Within GAM, Hg4SSe2Te (P-4m2) is found to have a cell volume per atom of 33.2 Å³/atom. Ba1 Ge6 Ir2 Sr1 (Amm2, orthorhombic) was studied in SOGGA11, where its cell volume per atom equals 21.3 Å³/atom.